Formula & Space group & Functional & Remark & Result \\
\hline
La$_3$YSe$_6$ & P3m1 & MACE-MPA-0 (machine-learned potential) & - & cell volume V (Z = 1) 297.3 Å³; volume per atom 29.73 Å³ \\
B1 NbC & - & PBEsol & - & cell volume V 88.00 Å³; number of atoms in the cell 8 \\
Au & Fm-3m & EAM (force field) & - & unit-cell volume 67.92 Å³; number of atoms in the cell 4; volume per atom 16.98 Å³ \\
Pt$_2$Ga$_3$ & P$\bar{3}$m1 & SevenNet-0 (machine-learned potential) & doubtful: it relaxed to a cell whose proportions differ from the given one's by over 8% & unit cell volume (5 atoms) 85.07 Å³ \\